- silver gallium ditelluride (No. 122), [110] axis strained uniaxially by -0.75%: PBEsol minimum optical phonon frequency ω_min at the Γ point (imaginary modes negative) 31.06 cm-1
- MoNb2Zn (No. 123): PBEsol minimum optical phonon frequency ω_min at the Γ point (imaginary modes negative) 139.6 cm-1, phonon contribution to the basal-plane electrical resistivity at 300 K 15.21 μΩ·cm, ρph(300 K) along c 20.54 μΩ·cm, electron-phonon coupling constant λ 0.290, mean free path of electrons at 300 K 9.291 nm
- Br6Pb2Sn (No. 166): LDA minimum optical phonon frequency ω_min at the Γ point (imaginary modes negative) 18.04 cm-1
- H4MgNa2 (No. 139): HSE06 minimum optical phonon frequency ω_min at the Γ point (imaginary modes negative) 96.60 cm-1
- AgCdCuSe4Si (No. 82), [110] axis strained uniaxially by +1.2%: HSE06 minimum optical phonon frequency ω_min at the Γ point (imaginary modes negative) 39.70 cm-1
- Hg3SSe2 (No. 119), keeping the Cd3SSe2 lattice: PET-OMat-S (machine-learned potential) minimum optical phonon frequency ω_min at the Γ point (imaginary modes negative) 20.61 cm-1
- Ca3NbO9Sn2 (No. 164): HSE06 (remark: doubtful: the run may have ended in a false, metastable or unconverged electronic or spin state) minimum optical phonon frequency ω_min at the Γ point (imaginary modes negative) -194.3 cm-1
- zinc monosulfide (No. 156): r²SCAN minimum optical phonon frequency ω_min at the Γ point (imaginary modes negative) 33.87 cm-1, ⟨ε∞⟩ 5.408, directionally averaged long-wavelength refractive index 2.326, extraordinary minus ordinary refractive index 0.011 [expt.: ZnS (phase not stated): electronic permittivity 5.1, refractive index 2.356 (298 K); ZnS (wurtzite, P63mc): size of the birefringence 0.004 (single crystal, at 1400 nm)]
- Hf2NW (No. 71): PBEsol minimum optical phonon frequency ω_min at the Γ point (imaginary modes negative) 125.4 cm-1
- La2AuCu (P4/mmm): r²SCAN minimum optical phonon frequency ω_min at the Γ point (imaginary modes negative) 60.04 cm-1
- τ-manganese aluminum, [100] axis strained uniaxially by +1%: PBEsol minimum optical phonon frequency ω_min at the Γ point (imaginary modes negative) 297.9 cm-1
- Ge3Sn3S2Se4 (P-3m1): r²SCAN minimum optical phonon frequency ω_min at the Γ point (imaginary modes negative) -140.3 cm-1
- C4H12Br4FeP (No. 216), +2% equibiaxial strain in (001): SevenNet-l3i5+D3(BJ) (machine-learned potential) minimum optical phonon frequency ω_min at the Γ point (imaginary modes negative) 36.54 cm-1
- GaSbSe4 (No. 112), keeping the GaPSe4 lattice: rVV10 minimum optical phonon frequency ω_min at the Γ point (imaginary modes negative) 25.99 cm-1
- InGa3As4 (I-42m), at 6 GPa: CHGNet 0.3.0 (machine-learned potential) minimum optical phonon frequency ω_min at the Γ point (imaginary modes negative) 32.23 cm-1
- Al6CoIr2Ti3 (No. 65), under 5 GPa pressure: PET-OMAD-S (machine-learned potential) minimum optical phonon frequency ω_min at the Γ point (imaginary modes negative) 107.3 cm-1
- Hg2SSe (I-42d): Stillinger-Weber (force field) minimum optical phonon frequency ω_min at the Γ point (imaginary modes negative) 67.39 cm-1
- Al2BaSe6Si (No. 1), +2.4% equibiaxial strain in (010), other strain components zero: MACE-MPA-0 (machine-learned potential) minimum optical phonon frequency ω_min at the Γ point (imaginary modes negative) 34.03 cm-1
- ZrNi4Au (F-43m): HSE06 minimum optical phonon frequency ω_min at the Γ point (imaginary modes negative) 125.7 cm-1
- Cr4Pd (No. 69), keeping the V4Pd lattice: PBEsol minimum optical phonon frequency ω_min at the Γ point (imaginary modes negative) -80.32 cm-1
- Li2VI3F (Immm): HSE06 minimum optical phonon frequency ω_min at the Γ point (imaginary modes negative) -177.0 cm-1
- lithium hexafluorotitanate (No. 162): r²SCAN minimum optical phonon frequency ω_min at the Γ point (imaginary modes negative) 182.0 cm-1, ⟨ε∞⟩ 2.461, directionally averaged long-wavelength refractive index 1.569, extraordinary minus ordinary refractive index 0.014
- 2-manganese tetraphosphide, -2% equibiaxial strain in (010): MACE-MPA-0+D3(BJ) (machine-learned potential) minimum optical phonon frequency ω_min at the Γ point (imaginary modes negative) 101.2 cm-1
- ZnPt2In (Pmm2): r²SCAN minimum optical phonon frequency ω_min at the Γ point (imaginary modes negative) 42.89 cm-1
- As4Ga5Sb (No. 160): GFN1-xTB (tight binding) minimum optical phonon frequency ω_min at the Γ point (imaginary modes negative) 24.93 cm-1
- CoPd3Ti8 (No. 123): MACE-MPA-0 (machine-learned potential) minimum optical phonon frequency ω_min at the Γ point (imaginary modes negative) 49.06 cm-1
- Ca2GeP4Sn (No. 82): PBEsol minimum optical phonon frequency ω_min at the Γ point (imaginary modes negative) 59.21 cm-1
- magnesium hexafluorogermanate (No. 225): PET-MAD-S 1.6 (machine-learned potential) minimum optical phonon frequency ω_min at the Γ point (imaginary modes negative) -66.90 cm-1
- NZr2 (No. 141), +1.5% equibiaxial strain in (001): PBEsol minimum optical phonon frequency ω_min at the Γ point (imaginary modes negative) 162.8 cm-1
- LaZrCo2Si2 (P-3m1), -1% biaxial strain in the (0001) plane: r²SCAN minimum optical phonon frequency ω_min at the Γ point (imaginary modes negative) 75.68 cm-1
- SiTi3 (No. 223): HISS minimum optical phonon frequency ω_min at the Γ point (imaginary modes negative) 104.2 cm-1
- Sc4In2AlN7 (R3m): PBEsol minimum optical phonon frequency ω_min at the Γ point (imaginary modes negative) 71.86 cm-1, ⟨ε∞⟩ 9.230, mean κ_lat (T = 300 K) 8.847 W m⁻¹ K⁻¹, κ_lat ⊥ c at 300 K 9.961 W m⁻¹ K⁻¹, κl,avg (300 K, no isotope scattering) 8.852 W m⁻¹ K⁻¹, directionally averaged long-wavelength refractive index 3.038